Calculated properties

## Cd(HSO₄)₂ (#14)
r2SCAN+rVV10 results
electron effective mass m*: 0.64 m0

## Cs₂NiFe(CN)₆ (#225)
r²SCAN results
electron effective mass m*: 4.60 m0

## Cs₃Rb₂PuO₆ (#12)
r²SCAN results
electron effective mass m*: 28.00 m0

## Y₂Br₂Cl (#12)
r2SCAN+rVV10 results
electron effective mass m*: 1.80 m0